{"compound": "monoclinic Na₂MnGe₂S₆", "space_group": "Cc, monoclinic", "method": "r²SCAN", "average volume per atom [A^3/atom]": 24}
{"compound": "tetragonal Na₆RaO₄", "space_group": "P4₂/nmc, tetragonal", "method": "r²SCAN", "minimum sodium–oxygen bond distance d_min [Å]": 2.31, "minimum radium–oxygen bond distance d_min [Å]": 2.59}